DFT results

tetragonal YPt2Sn2 in I4/mmm, #139 was studied in PBEsol+SOC, where its D(E) averaged from about 0.2 eV below to about 0.2 eV above EF equals 0.525 states/eV per atom.